First-principles data

Compound  Symmetry  Functional  Calculated direct band gap deformation potential ∂E_g,dir/∂ln V [eV]  B [GPa]
LiSi2N3  #36  r2SCAN meta-GGA  -2.84  169
SrAgBiS3  #11  r2SCAN+rVV10  -2.76  50.9